- Pd2AuTl in Pm-3m: PET-MAD-S 1.6 (machine-learned potential) unit-cell volume 280.9 Å³, number of atoms in the cell 16
- VRh3 in Pm-3m: GGA-PBEsol unit-cell volume (4 atoms) 52.95 Å³, volume per atom 13.24 Å³
- Li3SbSe4 in P-43m: HSE unit-cell volume 259.8 Å³, number of atoms in the cell 8
- Na6H2ClF3 in Cm: GGA-PBEsol unit-cell volume (24 atoms) 348.3 Å³
- ReTeSeCl4 in I-4: HSE06+D3 unit-cell volume 1491 Å³, number of atoms in the cell 56
- C in Fd-3m: LDA unit-cell volume (8 atoms) 44.08 Å³
- BaAu2O4 in I41/a: HSE unit-cell volume (Z = 4) 428.4 Å³
- Ru3NiPt2Al6 in Cmmm: GGA-PBEsol unit-cell volume (Z = 2) 318.6 Å³
- KTcAs in P4/nmm: r2SCAN+rVV10 unit-cell volume (6 atoms) 139.3 Å³
- Hf2Zr2TiSe10 in R-3m: GGA-PBEsol unit-cell volume (hexagonal axes) 930.2 Å³, number of atoms in the cell 45
- MoGe2 in Pnma: MACE-MPA-0 (machine-learned potential) unit-cell volume 193.8 Å³, number of atoms in the cell 12
- BaSrHfTiO6 in Pmm2: vdW-DF2 unit-cell volume 144.1 Å³, number of atoms in the cell 10
- SnGe7SeTe7 in Cm: r²SCAN unit-cell volume 902.8 Å³, number of formula units Z 2, volume per atom 28.21 Å³
- ZrNbVN in P4mm: r²SCAN unit-cell volume (8 atoms) 113.8 Å³
- La2ScGaO6 in P4/mmm: GGA-PBE unit-cell volume 127.9 Å³, number of atoms in the cell 10
- WC-type VN: LDA unit-cell volume (Z = 1) 16.30 Å³
- α2-Ti3Al: r²SCAN unit-cell volume (Z = 2) 132.5 Å³
- In2CO3 in P6_3/mcm: GGA-PBEsol unit-cell volume 186.2 Å³, number of formula units Z 2
- IrPd in Fddd: GGA-PBEsol unit-cell volume (Z = 8) 226.8 Å³
- La3YLu2O9 in P3m1: MACE-MPA-0 (machine-learned potential) unit-cell volume (15 atoms) 221.6 Å³
- Ni2IrGa3 in P-3m1: r²SCAN unit-cell volume 76.26 Å³, number of formula units Z 1, volume per atom 12.71 Å³
- MgZrIrIn in F-43m: optB88-vdW unit-cell volume (Z = 4) 291.7 Å³, volume per atom 18.23 Å³
- AgCaScF6 in P3: LDA unit-cell volume (9 atoms) 98.79 Å³, volume per atom 10.98 Å³
- Y2OSeF2 in P63/m: r²SCAN unit-cell volume 574.2 Å³, number of formula units Z 6, volume per atom 15.95 Å³